First-principles data

chalcopyrite FeCuS<sub>2</sub>, start: r²SCAN by spin-polarised G₀W₀@r2SCAN (with r2SCAN+U's spin-orbit coupling added) → band gap by G0W0 from r2SCAN with spin-orbit coupling 0.86 eV, splitting of the conduction edge between the spins by G0W0 from r2SCAN with spin-orbit coupling 0.00 eV, margin from the conduction edge up to the lowest empty d level by G0W0 from r2SCAN with spin-orbit coupling 0.00 eV